Calculated properties

[Boltzmann equation in r²SCAN+U] K3CuO2 in P41212, temperature: 300: mean phonon thermal conductivity κph at 300 K calculated using r2SCAN with a Hubbard U correction = 0.88 W m-1 K-1, minimum over directions of the lattice thermal conductivity κl at 300 K from Boltzmann transport using r2SCAN with a Hubbard U correction = 0.72 W m-1 K-1, lattice thermal conductivity anisotropy κ_max/κ_min at 300 K (r2SCAN+U, BTE) = 1.35, mean relative phonon linewidth at 300 K (BTE, r2SCAN+U) = 6.40 %, relative contribution of phonon coherences to the lattice thermal conductivity at 300 K (BTE, r2SCAN+U) = 54.00 %